First-principles data

At the DFT (r2SCAN) level, TiCoNi2 (space group Cmcm) shows a calculated band gap of 0.00 eV. At the BLYP level, K2GaCl5 (space group I4mm) shows a frequency of the highest optical mode at Γ in the computed cell of 330.0 cm⁻¹.